Calculated properties

| compound | space group | theory | result |
|---|---|---|---|
| Al2 As1 In2 P2 Sb1 | Pm | PET-OMat-S+D3(BJ) (machine-learned potential) | conventional cell volume (8 atoms) 204.2 Å³ |
| Ca1 P4 Sr1 | C2 | DFT-r2SCAN | conventional cell volume 269.8 Å³; number of formula units Z 2 |